quartz (SiO₂) (space group #154), (S_O + Zr_Si) complex by DFT-HSE06 → net spin magnetic moment m_s at defect charge +1 1 Bohr magnetons, net spin magnetic moment m_s at defect charge 0 0 Bohr magnetons, net spin magnetic moment m_s at defect charge -1 1 Bohr magnetons
alpha-quartz GeO₂, (Hf_Ge + P_Ge) complex by DFT-HSE06 → net spin magnetic moment m_s at defect charge +1 0 Bohr magnetons
ZnSe, (Cl_Se + V_Se) complex by DFT-HSE06 (remark: the host may rearrange around Cl_Se–v_Se(+1)) → net spin magnetic moment m_s at defect charge +1 0 Bohr magnetons
β-SiC, (Hᵢ + Hᵢ) complex by DFT-HSE06 → net spin magnetic moment m_s at defect charge +2 0 Bohr magnetons, net spin magnetic moment m_s at defect charge 0 0 Bohr magnetons
rutile TiO2 (space group P42/mnm), Al on Ti's site next to Mg on Ti's site by DFT-HSE06 (remark: sensitive to the host's soft mode) → net spin magnetic moment m_s at defect charge 0 1 Bohr magnetons, net spin magnetic moment m_s at defect charge -3 0 Bohr magnetons
polar orthorhombic HfO₂ (space group #29), (La_Hf + Si_Hf) complex by DFT-HSE06 (remark: the host may rearrange around La_Hf–Si_Hf(+1)) → net spin magnetic moment m_s at defect charge +1 2 Bohr magnetons
zinc-blende InP (space group F-43m), Se on P's site next to interstitial H by DFT-HSE06 → net spin magnetic moment m_s at defect charge +2 0 Bohr magnetons, net spin magnetic moment m_s at defect charge 0 0 Bohr magnetons
diamond cubic Si (space group Fd-3m), Ga on Si's site next to interstitial Co by DFT-HSE06 → net spin magnetic moment m_s at defect charge 0 2 Bohr magnetons
θ-Al₂O₃, (F_O + V_O) complex by DFT-HSE06 → net spin magnetic moment m_s at defect charge +3 0 Bohr magnetons, net spin magnetic moment m_s at defect charge +1 0 Bohr magnetons, net spin magnetic moment m_s at defect charge 0 1 Bohr magnetons, net spin magnetic moment m_s at defect charge -1 0 Bohr magnetons
CuAu-I ordered In₀.₅Ga₀.₅As (space group #115), (Be_Ga + V_In) complex, ordered mixed crystal by DFT-HSE06 (remark: Be_Ga–v_In can rearrange into a lower defect; another spin is within 0.1 eV) → net spin magnetic moment m_s at defect charge -2 2 Bohr magnetons
bixbyite In2O3 (space group Ia-3), Hf on In's site next to interstitial O by DFT-HSE06 → net spin magnetic moment m_s at defect charge +2 1 Bohr magnetons, net spin magnetic moment m_s at defect charge +1 0 Bohr magnetons, net spin magnetic moment m_s at defect charge -1 0 Bohr magnetons